PBE predicts that rhombohedral RbMoN2 (No. 166) has a conventional cell volume (hexagonal axes) of 167.5 Å³, a number of formula units Z of 3 and a volume per atom of 13.96 Å³.
r2SCAN+rVV10 gives CaAl2Si2-type BaCd2As2 a volume of the conventional unit cell (5 atoms) of 136.1 Å³ and a volume per atom of 27.22 Å³.
PET-MAD-S 1.6 (machine-learned potential) predicts that monoclinic Ge2Mg2S3Te (No. 8) has a unit-cell volume of 348.2 Å³ and a number of atoms in the cell of 16.
AM05 gives tetragonal GeTe2 (No. 92) a unit cell volume of 398.6 Å³ and a number of atoms in the cell of 12.